EuCuIn4 (space group Cmcm) by r²SCAN -> imaginary part of the interband dielectric function at 3 eV 12, imaginary part of the interband dielectric function at 5 eV 4.4
Sc2MgSn3 (space group C2/c, no. 15) by r²SCAN -> imaginary part of the interband dielectric function at 0.5 eV 52, imaginary part of the interband dielectric function at 0.75 eV 48, imaginary part of the interband dielectric function at 1 eV 42, imaginary part of the interband dielectric function at 1.25 eV 39, imaginary part of the interband dielectric function at 1.5 eV 35, imaginary part of the interband dielectric function at 2 eV 30
Ba3In4Sn4 (space group Immm, no. 71) by r²SCAN -> imaginary part of the interband dielectric function at 0.5 eV 50, imaginary part of the interband dielectric function at 0.75 eV 36, imaginary part of the interband dielectric function at 1 eV 32, imaginary part of the interband dielectric function at 1.25 eV 32, imaginary part of the interband dielectric function at 1.5 eV 27, imaginary part of the interband dielectric function at 2 eV 21
Mg3ZnGa3Ge2 (space group P-62m) by r²SCAN -> imaginary part of the interband dielectric function at 3 eV 22, imaginary part of the interband dielectric function at 5 eV 4.4